Ti2Co3Zn [P4/mmm] | r2SCAN | largest sphere-integrated spin magnetic moment 1.27 Bohr magnetons